Computed values

Within r2SCAN+U, Ce2Br5Cl [Pm, #6] is found to have a V/N of 30 A^3/atom.